At the optB88-vdW level, Eu (Im3̄m) shows a unit cell volume (2 atoms) of 78.48 Å³.
According to PET-OMAD-S (machine-learned potential), PtSb₂ (P3̄m1) has a unit-cell volume (3 atoms) of 70.00 Å³ and a volume per atom of 23.33 Å³.
At the r2SCAN+rVV10 level, MgBeI₄ (I222) shows a unit cell volume (12 atoms) of 454.7 Å³.
At the DFT (PBEsol) level, BaSn (Cmcm) shows a volume of the conventional unit cell of 308.2 Å³, a number of atoms in the cell of 8 and a volume per atom of 38.52 Å³.
According to MACE-MPA-0 (machine-learned potential), YPtSiGe (C2/m) has a unit cell volume of 616.3 Å³ and a number of formula units Z of 8.
At the DFT (r2SCAN) level, LaAl (P2₁/m) shows a unit-cell volume of 119.8 Å³, a number of formula units Z of 2 and a volume per atom of 29.96 Å³.
At the DFT (r2SCAN) level, Ti6Rh7Ga16 (Fm-3m) shows a cell volume V of 1759 Å³ and a number of formula units Z of 4.
According to HSE06+D3, 2H-WS2 (P63/mmc) has a unit cell volume (6 atoms) of 107.7 Å³ and a volume per atom of 17.95 Å³.
According to DFT (r2SCAN), FeSiN₂ (Cc) has a cell volume V (Z = 4) of 164.0 Å³.
At the DFT (r2SCAN) level, LiB4F13 (P1) shows a unit cell volume (18 atoms) of 254.9 Å³ and a volume per atom of 14.16 Å³.
At the DFT (r2SCAN) level, NaLi₂AlH₆ (P2₁/c) shows a unit cell volume of 188.8 Å³ and a number of formula units Z of 2.
According to MACE-MPA-0 (machine-learned potential), MnFeCr₄S₈ (F4̄3m) (remark: not the ground state) has a unit cell volume (Z = 4) of 1027 Å³.
At the hybrid DFT (HSE06) level, Ba6Sr2MgCa3 (Imm2) shows a unit cell volume of 1296 Å³, a number of atoms in the cell of 24 and a volume per atom of 53.98 Å³.
At the r2SCAN+U level, MnAlBO₅ (P1̄) shows a volume of the unit cell (Z = 4) of 268.5 Å³.
According to SevenNet-l3i5+D3(BJ) (machine-learned potential), ZnTlAlO₄ (R3m) has a volume of the unit cell (hexagonal axes) of 252.5 Å³, a number of atoms in the cell of 21 and a volume per atom of 12.03 Å³.
According to BEEF-vdW, Nb12Ga6B5C (P-31m) has a volume of the conventional unit cell of 364.5 Å³, a number of atoms in the cell of 24 and a volume per atom of 15.19 Å³.
According to hybrid DFT (HSE06), TiVRhPt (Pmmm) has a unit-cell volume (Z = 1) of 56.83 Å³.
According to DFT (r2SCAN), NaCo₂S₂ (P3̄m1) has a unit cell volume (5 atoms) of 83.90 Å³.
At the r2SCAN+rVV10 level, K2NiF4-type Cs2CdCl4 (I4/mmm) shows a cell volume V of 461.3 Å³ and a number of formula units Z of 2.
According to PET-OMat-S (machine-learned potential), Li₄Nb₃Mn₃Te₂O₁₆ (Cm) (remark: not the ground state) has a unit-cell volume (56 atoms) of 715.8 Å³.
According to r2SCANh, MgCd₂TeO₆ (R3) has a volume of the conventional unit cell (hexagonal axes, 30 atoms) of 365.4 Å³ and a volume per atom of 12.18 Å³.
At the hybrid DFT (HSE06) level, InGaSeS2 (Cmc21) shows a cell volume of 512.8 Å³ and a number of atoms in the cell of 20.
At the DFT (PBE) level, Ge3CoP3 (P21) shows a volume of the unit cell (Z = 4) of 475.2 Å³.
According to LAK, Ca₂CuSi (Amm2) has a conventional cell volume of 197.1 Å³ and a number of atoms in the cell of 8.
At the r2SCAN+rVV10 level, Y₃InSe₅ (P2/m) shows a cell volume of 1021 Å³ and a number of atoms in the cell of 36.
At the DFT (PBEsol) level, SnSi₂Se₆ (C2/c) shows a volume of the unit cell of 965.0 Å³, a number of atoms in the cell of 36 and a volume per atom of 26.81 Å³.
At the DFT (r2SCAN) level, Hf4InC2Te (Amm2) shows a unit cell volume (16 atoms) of 280.4 Å³.
According to DFT (r2SCAN), Ta₃Cr₈Al (P3m1) has a volume of the conventional unit cell (Z = 1) of 160.7 Å³.
At the r2SCAN+SOC level, Hf₃NbC₂N₂ (P4/mmm) shows a unit cell volume (Z = 1) of 93.90 Å³.
At the PBE+D3(BJ) level, W₃MoTe₈ (Pm) shows a conventional cell volume of 296.0 Å³ and a number of formula units Z of 1.
According to DFT (r2SCAN), Hf₅ZrO₆ (P6̄) has a conventional cell volume of 150.3 Å³, a number of atoms in the cell of 12 and a volume per atom of 12.52 Å³.
According to DFT-LDA, LiPd₇ (Fm3̄m) has a unit cell volume of 441.9 Å³ and a number of formula units Z of 4.